Calculations on orthorhombic MgNi2O4 (space group Imma) with r²SCAN+U yield a volume of the unit cell (28 atoms) of 278.0 Å³. With rMS-RPBEl, we obtain for hexagonal Pd2Sn3 (space group P63/mmc) a volume of the unit cell (Z = 2) of 214.1 Å³.